First-principles data

Calculations on PtTa2O6 (P4_2/mnm) with r2SCAN yield a cell volume (18 atoms) of 216.8 Å³ and a volume per atom of 12.05 Å³.